First-principles data

When FeZrCl6 in #163 is calculated with DFT-PBE, the volume of the unit cell (Z = 2) is 480.0 Å³.
We ran DFT (LDA) on MoRu2Ni in #123 and found that its volume of the conventional unit cell (Z = 1) is 50.97 Å³.
When BaAlSiH in #156 is calculated with rVV10, the cell volume V (Z = 1) is 85.62 Å³.
We ran DFT-r2SCAN on AgHgO in #123 and found that its unit cell volume (3 atoms) is 54.22 Å³ and its volume per atom is 18.07 Å³.
We ran PET-OMat-S (machine-learned potential) on SmAgGe in #36 and found that its unit cell volume (Z = 4) is 268.2 Å³.
When TiNbO4 in #65 is calculated with DFT-PBEsol, the unit cell volume (Z = 2) is 132.1 Å³.
When kagome CoSn is calculated with DFT-r2SCAN, the unit cell volume (6 atoms) is 102.7 Å³.
When Ti2GaSb3 in P-4m2 is calculated with DFT-PBEsol, the volume of the unit cell is 118.3 Å³ and the number of atoms in the cell is 6.
When SrGaAlS4 in #125 is calculated with PET-MAD-S 1.6 (machine-learned potential), the unit cell volume is 329.6 Å³, the number of formula units Z is 2 and the volume per atom is 23.54 Å³.
When Ta5NbN6 in #44 is calculated with PET-OMat-S (machine-learned potential), the cell volume V is 277.7 Å³ and the number of formula units Z is 2.
We ran DFT-PBE on Li2MgGa in #225 and found that its unit cell volume (16 atoms) is 268.2 Å³ and its volume per atom is 16.76 Å³.
When Pt6CoPdSi8 in #6 is calculated with DFT-PBEsol, the conventional cell volume (16 atoms) is 230.0 Å³.
When PtGaGe in F-43m is calculated with DFT (LDA), the cell volume V (Z = 4) is 206.2 Å³ and the volume per atom is 17.18 Å³.
When CoCu2Al in #160 is calculated with EAM (force field), the volume of the conventional unit cell (hexagonal axes, 12 atoms) is 153.5 Å³ and the volume per atom is 12.79 Å³.
We ran BLYP on Zr2Nb2Pd in I4/mmm and found that its volume of the conventional unit cell is 201.1 Å³ and its number of formula units Z is 2.
When hcp Mg in #194 is calculated with PET-OMAD-S (machine-learned potential), the volume of the conventional unit cell is 44.83 Å³, the number of atoms in the cell is 2 and the volume per atom is 22.41 Å³.
We ran DFT-r2SCAN on SrMg2Pd2 in I4/mmm and found that its volume of the conventional unit cell is 220.9 Å³, its number of formula units Z is 2 and its volume per atom is 22.09 Å³.
When Ga3AlSbAs3 in #25 is calculated with DFT (LDA), the unit cell volume is 189.0 Å³, the number of formula units Z is 1 and the volume per atom is 23.63 Å³.
When Mg2CdZn2Se5 in #44 is calculated with DFT-r2SCAN, the cell volume (20 atoms) is 505.8 Å³.
We ran r²SCAN+rVV10 on K2Se in #136 and found that its volume of the conventional unit cell (6 atoms) is 268.1 Å³.
We ran BLYP on C15 NbCr2 in #227 and found that its volume of the unit cell (24 atoms) is 345.8 Å³.
We ran PET-OMat-S (machine-learned potential) on Ag2FeCuAs2O8 in #81 (remark: doubtful: it relaxed to a cell whose proportions differ from the given one's by over 8%) and found that its unit cell volume is 212.7 Å³ and its number of atoms in the cell is 14.
When Cu5Zn4Ga in #12 is calculated with DFT-r2SCAN, the unit cell volume (20 atoms) is 251.0 Å³.
When PrAsO3 in #14 is calculated with r²SCAN+rVV10, the unit cell volume (20 atoms) is 282.4 Å³ and the volume per atom is 14.12 Å³.
We ran DFT-r2SCAN on Mg2Cd2ZnTe5 in #44 and found that its conventional cell volume is 665.4 Å³, its number of atoms in the cell is 20 and its volume per atom is 33.27 Å³.
We ran BEEF-vdW on Ag2CdSiSeTe3 in Cm and found that its volume of the unit cell (16 atoms) is 506.8 Å³ and its volume per atom is 31.68 Å³.
We ran DFT-r2SCAN on K2NaH2F in #63 and found that its volume of the conventional unit cell is 440.6 Å³, its number of formula units Z is 4 and its volume per atom is 18.36 Å³.
When AgF4 in #229 is calculated with DFT-PBE, the cell volume (Z = 6) is 555.9 Å³.
When Ir2CdAl in #123 is calculated with DFT-r2SCAN, the conventional cell volume is 59.87 Å³ and the number of atoms in the cell is 4.
When ScAlB2N4 in #156 is calculated with DFT (LDA), the volume of the conventional unit cell (8 atoms) is 69.87 Å³.
When IrIn6 in #123 is calculated with HISS, the cell volume V (Z = 1) is 165.6 Å³ and the volume per atom is 23.66 Å³.
When V2RuPt in #12 is calculated with DFT-r2SCAN, the cell volume is 219.4 Å³, the number of formula units Z is 4 and the volume per atom is 13.71 Å³.